Simulation summary

DFT-r2SCAN run on Ba2CaMgCd2Bi2As2 (Cm) finished: unit cell volume = 614.6 Å³, number of atoms in the cell = 20
DFT-r2SCAN run on LaZnSbO (#129) finished: unit cell volume = 171.4 Å³, number of formula units Z = 2, volume per atom = 21.43 Å³
rVV10 run on 1T-zirconium ditelluride finished: unit cell volume (Z = 1) = 93.99 Å³
DFT-r2SCAN run on Ca2YN2 (P63/mmc) finished: unit cell volume (Z = 2) = 201.2 Å³, volume per atom = 20.12 Å³
SevenNet-l3i5+D3(BJ) (machine-learned potential) run on SbPS4 (antimony thiophosphate) (#20) finished: unit cell volume = 586.9 Å³, number of formula units Z = 4, volume per atom = 24.45 Å³
DFT-PBEsol run on Sc5Se8 (#12) finished: unit cell volume (Z = 2) = 620.9 Å³
DFT-PBEsol run on CsRbH2 (P4/mmm) finished: unit cell volume (4 atoms) = 114.7 Å³
DFT-r2SCAN run on Ca3Al2Ge3O12 garnet finished: unit cell volume (Z = 8) = 1779 Å³
DFT-r2SCAN run on BaFeOSI (#12) finished: unit cell volume = 589.0 Å³, number of atoms in the cell = 20
LAK run on SrRuGe3 (#107) finished: unit cell volume = 210.5 Å³, number of atoms in the cell = 10
SevenNet-0 (machine-learned potential) run on CdIn2O4 (cadmium indate) (#160) finished: unit cell volume (hexagonal axes, Z = 24) = 2436 Å³
DFT-r2SCAN run on Cd2Si2PAs3 (#1) finished: unit cell volume (8 atoms) = 185.9 Å³
DFT-r2SCAN run on Mn5Ga3 (I4/mcm) finished: unit cell volume = 476.3 Å³, number of atoms in the cell = 32, volume per atom = 14.88 Å³
DFT-r2SCAN run on Hf4CuSnC2 (#187) finished: unit cell volume (8 atoms) = 130.8 Å³
EAM (force field) run on Pd5Au (#12) finished: unit cell volume (12 atoms) = 181.0 Å³
DFT-r2SCAN run on CoGe (cobalt monogermanide) (#194) finished: unit cell volume (4 atoms) = 53.44 Å³
DFT-PBEsol run on LaAg2Al3 (P6/mmm) finished: unit cell volume = 116.4 Å³, number of formula units Z = 1
WC run on Ge4S5O3 (#1) finished: unit cell volume (12 atoms) = 246.4 Å³
DFT-PBEsol run on Ag3AsS4 (silver thioarsenate) (#31) finished: unit cell volume (16 atoms) = 347.8 Å³
DFT (LDA) run on CaZnGeBi2 (#187) finished: unit cell volume (10 atoms) = 288.6 Å³, volume per atom = 28.86 Å³
MACE-MPA-0 (machine-learned potential) run on Ti3AuC (#221) finished: unit cell volume (Z = 1) = 71.71 Å³, volume per atom = 14.34 Å³
DFT-r2SCAN run on α-molybdenum diboride (#191) finished: unit cell volume = 26.27 Å³, number of atoms in the cell = 3
DFT-PBEsol run on Ge2SiC (#31) finished: unit cell volume (Z = 2) = 120.2 Å³, volume per atom = 15.02 Å³
r2SCAN+rVV10 run on Rb2Nb3Cl9 (C2/m) finished: unit cell volume = 1463 Å³, number of formula units Z = 4
DFT-r2SCAN run on Zr3MoW (Cmcm) finished: unit cell volume (20 atoms) = 395.1 Å³
DFT-r2SCAN run on L12 TiPd3 finished: unit cell volume = 59.00 Å³, number of atoms in the cell = 4
DFT-HSE06 run on Li6Si2O7 (lithium pyrosilicate) (#113) finished: unit cell volume (Z = 2) = 286.8 Å³
DFT-PBE run on Sr2MgReO6 (#225) finished: unit cell volume = 503.8 Å³, number of atoms in the cell = 40
DFT-PBEsol run on Ba4Sr4Ca5 (#87) finished: unit cell volume (26 atoms) = 1293 Å³, volume per atom = 49.71 Å³
DFT-r2SCAN run on TiSiO4 (C2/m) finished: unit cell volume (Z = 4) = 239.7 Å³
SevenNet-l3i5 (machine-learned potential) run on Fe3Rh3SiGe2 (P-6) finished: unit cell volume = 128.0 Å³, number of atoms in the cell = 9
DFT-PBEsol run on MnHfF6 (#2) finished: unit cell volume = 137.3 Å³, number of atoms in the cell = 8